{"formula": "ZrNiGe", "sg": "No. 62", "xc": "r2SCAN with spin–orbit coupling", "remark": "The undoped crystal's own electrons and holes change the coefficient by 10 μV/K or more up to 10²¹ per cm³ at 300 K, up to 10²¹ at 600 K and up to 10²¹ at 900 K, and the second set's often at heavier doping and lower temperature too. Those values, of which some even have their sign reversed, hang on the overlap, and on giving electrons and holes the same relaxation time. HSE06 gives these bands no gap", "intrinsic c-axis thermopower at 300 K [uV/K]": -86, "intrinsic c-axis thermopower at 600 K [uV/K]": -116, "intrinsic c-axis thermopower at 900 K [uV/K]": -112}